Q: What does DFT (r2SCAN) give for beta-boron suboxide?
A: The unit cell volume (Z = 8) is 409.4 Å³.

Task: estimate the DFT (r2SCAN) result for SiSn in Pnnm.
Answer: unit cell volume 216.6 Å³ and number of formula units Z 4

Task: estimate the PBE+D3 result for Sb₄Se₃SI₄ in Pm.
Answer: unit cell volume (12 atoms) 385.3 Å³

Task: estimate the DFT (r2SCAN) result for Zn₄BeO₅ (zinc beryllium oxide) in P2₁/c.
Answer: unit cell volume (40 atoms) 441.6 Å³ and volume per atom 11.04 Å³